Simulation summary

Compound & Symmetry & Functional & Remark & Result \\
\hline
NiCo2Pt & P4/mmm & optB88-vdW & - & unit-cell volume 48.76 Å³; number of atoms in the cell 4; volume per atom 12.19 Å³ \\
tetragonal Si & P4$_2$/mnm & PET-MAD-S 1.6 (machine-learned potential) & - & unit-cell volume (12 atoms) 276.9 Å³ \\
hexagonal IrTh$_2$Si$_3$ & P6/mmm & DFT (r2SCAN) & - & unit cell volume 248.5 Å³; number of atoms in the cell 12; volume per atom 20.71 Å³ \\
triclinic Ti$_2$Al$_2$BiAgY$_2$O$_{12}$ & P1 & MS2 & - & unit cell volume (20 atoms) 216.8 Å³ \\
trigonal AgScSe$_2$ & P$\bar{3}$m1 & DFT (PBEsol) & - & cell volume (4 atoms) 83.13 Å³; volume per atom 20.78 Å³ \\
trigonal InK$_3$C$_{12}$O$_{12}$F$_{18}$ & P$\bar{3}$ & DFT (r2SCAN) & - & cell volume 650.9 Å³; number of atoms in the cell 46; volume per atom 14.15 Å³ \\
orthorhombic Au$_2$Mo$_3$Ta & Amm2 & PET-OMat-S (machine-learned potential) & - & unit cell volume 200.2 Å³; number of formula units Z 2; volume per atom 16.69 Å³ \\
Zr2TiPtS8 & P2/m & HSE06+D3 & - & conventional cell volume (Z = 1) 253.7 Å³ \\
cubic ReMnSr$_2$O$_6$ & Fm$\bar{3}$m & DFT (r2SCAN) & doubtful & unit cell volume (40 atoms) 496.9 Å³; volume per atom 12.42 Å³ \\
monoclinic AgPtBa$_4$ & C2/c & r2SCAN+rVV10 & - & unit cell volume 1119 Å³; number of atoms in the cell 24; volume per atom 46.63 Å³ \\
B20 MnSi & - & DFT (PBE) & - & unit cell volume (Z = 4) 92.21 Å³ \\
monoclinic ordered Ga$_{0.75}$Al$_{0.25}$N & C2/m & PET-OMat-S (machine-learned potential) & - & cell volume V 151.0 Å³; number of atoms in the cell 16 \\